DFT results

With rVV10, we obtain for triclinic C8H9ClN2O3 (P-1, #2) a unit cell volume (46 atoms) of 463.7 Å³.

Calculations on rhombohedral lithium tantalum tungsten oxide Li5Ta5W3O24 (R3, #146) with r²SCAN yield a unit cell volume (hexagonal axes, Z = 3) of 1252 Å³.

Calculations on Ti2Sn (I4/mmm) with r²SCAN yield a unit cell volume of 109.6 Å³ and a number of atoms in the cell of 6.

With r2SCAN+rVV10, we obtain for rhombohedral calcium manganese selenide CaMnSe2 (R-3m, #166) a unit cell volume (hexagonal axes) of 272.0 Å³ and a number of atoms in the cell of 12.

With r²SCAN, we obtain for rhombohedral barium copper rhenium oxide Ba4Cu3ReO12 (R-3m, #166) a unit cell volume (hexagonal axes, Z = 3) of 801.6 Å³.

Calculations on In4Sb3P (P-43m) with LDA yield a unit cell volume (8 atoms) of 251.0 Å³.

With r2SCAN+rVV10, we obtain for 1T-niobium ditelluride a unit cell volume of 81.57 Å³ and a number of atoms in the cell of 3.

Calculations on hexagonal uranium germanide U5Ge3 (P63/mcm, #193) with PBE yield a unit cell volume of 345.6 Å³ and a number of atoms in the cell of 16.